Computed values

NiSn(BO3)2 [R-3, rhombohedral], T/K = 300 by r²SCAN+U → frequency ω at which the normalized cumulative κL reaches 50% 94 1/cm, frequency ω at which the normalized cumulative κL reaches 90% 201 1/cm
LaTaO4 [P2/c, monoclinic], T/K = 600 by DFT-r2SCAN → frequency ω at which the normalized cumulative κL reaches 50% 63 1/cm, frequency ω at which the normalized cumulative κL reaches 90% 367 1/cm
Mg2PSe [R3m, rhombohedral], T/K = 300 by DFT-r2SCAN → frequency ω at which the normalized cumulative κL reaches 50% 85 1/cm, frequency ω at which the normalized cumulative κL reaches 90% 172 1/cm
Ni2FeAsO6 [R3], at 600 K by r²SCAN+U → frequency ω at which the normalized cumulative κL reaches 50% 87 1/cm, frequency ω at which the normalized cumulative κL reaches 90% 197 1/cm
TaNbO2N2 [C2/m], at 300 K by DFT-r2SCAN → frequency ω at which the normalized cumulative κL reaches 50% 63 1/cm, frequency ω at which the normalized cumulative κL reaches 90% 262 1/cm
BiZn2SbO6 [R3, rhombohedral], T/K = 300 by DFT-r2SCAN → frequency ω at which the normalized cumulative κL reaches 50% 44 1/cm, frequency ω at which the normalized cumulative κL reaches 90% 234 1/cm
Ca4VF10 [C2/m, monoclinic], T/K = 300 by r²SCAN+U → frequency ω at which the normalized cumulative κL reaches 50% 94 1/cm, frequency ω at which the normalized cumulative κL reaches 90% 252 1/cm
BaCrSe2F [P21/m, monoclinic], T/K = 300 by DFT-r2SCAN → frequency ω at which the normalized cumulative κL reaches 50% 42 1/cm, frequency ω at which the normalized cumulative κL reaches 90% 127 1/cm
ordered FeSe0.5S0.5 [P4mm, tetragonal], T/K = 300 by r²SCAN+rVV10 → frequency ω at which the normalized cumulative κL reaches 50% 47 1/cm, frequency ω at which the normalized cumulative κL reaches 90% 121 1/cm
SrAl2SiO3N2 [P212121, orthorhombic], T/K = 600 by DFT-r2SCAN → frequency ω at which the normalized cumulative κL reaches 50% 113 1/cm, frequency ω at which the normalized cumulative κL reaches 90% 579 1/cm
α-SnS [Pnma, orthorhombic], T/K = 600 by r²SCAN+rVV10 → frequency ω at which the normalized cumulative κL reaches 50% 45 1/cm, frequency ω at which the normalized cumulative κL reaches 90% 108 1/cm
ZnMnTeO6 [P-31c, trigonal], T/K = 300 by r²SCAN+U → frequency ω at which the normalized cumulative κL reaches 50% 74 1/cm, frequency ω at which the normalized cumulative κL reaches 90% 266 1/cm
FeAl6 [Cmcm, orthorhombic], T/K = 300 by DFT-r2SCAN → frequency ω at which the normalized cumulative κL reaches 50% 90 1/cm, frequency ω at which the normalized cumulative κL reaches 90% 255 1/cm
Li2PdO2 [Immm, orthorhombic], T/K = 300 by DFT-r2SCAN → frequency ω at which the normalized cumulative κL reaches 50% 91 1/cm, frequency ω at which the normalized cumulative κL reaches 90% 221 1/cm
TaW7 [Im-3m], at 600 K by DFT-r2SCAN → frequency ω at which the normalized cumulative κL reaches 50% 128 1/cm, frequency ω at which the normalized cumulative κL reaches 90% 178 1/cm
ordered ZnSe0.2S0.8 [I-4m2, tetragonal], T/K = 300 by DFT-r2SCAN → frequency ω at which the normalized cumulative κL reaches 50% 44 1/cm, frequency ω at which the normalized cumulative κL reaches 90% 93 1/cm